DFT results

Crystal  Space group  System  Method  50% quantile of the κL-weighted phonon frequency distribution [cm^-1]  90% quantile of the κL-weighted phonon frequency distribution [cm^-1]
monoclinic MnBiO3  C2/c  temp. 600 K  r2SCAN+U  45  277
TaMnMg2O6  P1  temp. 600 K  r2SCAN+U  66  251
Ni3TeO6  R3  temp. 600 K  r2SCAN+U  80  156
NiPt3Si4  P21/m  at 300 K  r2SCAN  53  134
BaSrMn2O6  P63/mmc  at 600 K  r2SCAN+U  93  387
chalcopyrite CuGaSe2  I-42d  at 600 K  r2SCAN  28  74
Ni4Zr3Sb2As2  I-42m  temp. 600 K  r2SCAN  62  157
Zn2NI  Pnma  temp. 300 K  r2SCAN  206  300
sudovikovite (PtSe2)  -  temp. 300 K  r2SCAN+rVV10  72  128
ZnSiTeO6  P-31c  temp. 300 K  r2SCAN  79  303
La3BeScS7  P63  at 300 K  r2SCAN  39  177
Rh3CaB2  P6/mmm  temp. 600 K  r2SCAN  126  217
NaAlAsO4F  C2/c  temp. 300 K  r2SCAN  78  337
Ca3MnN3  Cmcm  at 300 K  r2SCAN  85  208
Zr3SnO8  P-43m  at 300 K  r2SCAN  102  296
RuMnO4  I41md  temp. 600 K  r2SCAN+U  107  238
AlLa3S6  Cmc21  temp. 600 K  r2SCAN+rVV10  38  89
epsilon-Mn4N  -  temp. 300 K  r2SCAN  127  202
NbCoCa2O6  P21/c  temp. 600 K  r2SCAN+U  81  297
Ru2MgO6  P321  temp. 600 K  r2SCAN  78  178
RuFeBa2O6  Fm-3m  temp. 300 K  r2SCAN+U  81  254
half-Heusler NiTiGe  F-43m  temp. 600 K  r2SCAN  112  214
U3LiO8  Amm2  temp. 300 K  r2SCAN+U  64  159
wurtzite-derived Mg2PN3  -  temp. 300 K  r2SCAN  102  271
MnSn2(BO3)2  C2/m  at 600 K  r2SCAN+U+rVV10  44  179
wurtzite InSb  -  temp. 300 K  r2SCAN+rVV10  33  74
α-cristobalite GeO2  P41212  temp. 300 K  r2SCAN  59  180
CdSc2S4  Fd-3m  at 600 K  r2SCAN  42  144
MgGa2Te4  P-42m  at 300 K  r2SCAN+rVV10  36  77
Sc2O2S  P-3m1  temp. 600 K  r2SCAN  133  284
Ba2GdB2O6Cl  P21/m  temp. 300 K  r2SCAN  40  207
C15 Cr2Nb  -  temp. 600 K  r2SCAN  115  246